1. V8Co2O15F5 in Amm2: PBE+U cell volume V 651.6 Å³, number of formula units Z 2, volume per atom 10.86 Å³